DFT results

At the r2SCAN level, Mg2Ir3Zn3 [Amm2, no. 38] shows a plasma frequency of 3.74 eV, a rms Fermi velocity of 4.20 ×10⁵ m/s, a resistivity times mean free path of 17.9 ×10⁻¹⁶ Ω m², a lowest plasma frequency of 3.13 eV, a highest plasma frequency of 4.25 eV and a resistivity times mean free path along best axis of 14.0 ×10⁻¹⁶ Ω m². At the r2SCAN level, Mg4RhPdSi2 [P-6m2, no. 187] shows a plasma frequency of 4.97 eV, a rms Fermi velocity of 9.69 ×10⁵ m/s, a resistivity times mean free path of 19.7 ×10⁻¹⁶ Ω m², a lowest plasma frequency of 0.89 eV, a highest plasma frequency of 6.05 eV and a resistivity times mean free path along best axis of 13.3 ×10⁻¹⁶ Ω m². At the r2SCAN level, Ca2Pt4Si3As [P-4m2, no. 115] shows a plasma frequency of 4.62 eV, a rms Fermi velocity of 5.89 ×10⁵ m/s, a resistivity times mean free path of 14.4 ×10⁻¹⁶ Ω m², a lowest plasma frequency of 2.32 eV, a highest plasma frequency of 5.42 eV and a resistivity times mean free path along best axis of 10.4 ×10⁻¹⁶ Ω m². At the r2SCAN level, Pt5CdGe [P4/mmm, no. 123] shows a plasma frequency of 5.34 eV, a rms Fermi velocity of 5.25 ×10⁵ m/s, a resistivity times mean free path of 10.4 ×10⁻¹⁶ Ω m², a lowest plasma frequency of 5.01 eV, a highest plasma frequency of 5.50 eV and a resistivity times mean free path along best axis of 10.3 ×10⁻¹⁶ Ω m². At the r2SCAN level, CaZn10Al2 [Fmmm, no. 69] shows a plasma frequency of 5.44 eV, a rms Fermi velocity of 9.06 ×10⁵ m/s, a resistivity times mean free path of 16.4 ×10⁻¹⁶ Ω m², a lowest plasma frequency of 4.87 eV, a highest plasma frequency of 6.33 eV and a resistivity times mean free path along best axis of 12.8 ×10⁻¹⁶ Ω m². According to r2SCAN, Sc6CoCu5 [Immm, no. 71] has a plasma frequency of 3.10 eV, a rms Fermi velocity of 3.10 ×10⁵ m/s, a resistivity times mean free path of 17.0 ×10⁻¹⁶ Ω m², a lowest plasma frequency of 2.76 eV, a highest plasma frequency of 3.34 eV and a resistivity times mean free path along best axis of 15.6 ×10⁻¹⁶ Ω m². According to r2SCAN, CaAu4Zn6 [P-6m2, no. 187] has a plasma frequency of 5.66 eV, a rms Fermi velocity of 7.86 ×10⁵ m/s, a resistivity times mean free path of 13.1 ×10⁻¹⁶ Ω m², a lowest plasma frequency of 4.63 eV, a highest plasma frequency of 7.28 eV and a resistivity times mean free path along best axis of 8.89 ×10⁻¹⁶ Ω m². According to r2SCAN, Mg3PdAl3Si2 [P-62m, no. 189] has a plasma frequency of 4.37 eV, a rms Fermi velocity of 8.26 ×10⁵ m/s, a resistivity times mean free path of 22.3 ×10⁻¹⁶ Ω m², a lowest plasma frequency of 3.91 eV, a highest plasma frequency of 5.17 eV and a resistivity times mean free path along best axis of 17.8 ×10⁻¹⁶ Ω m².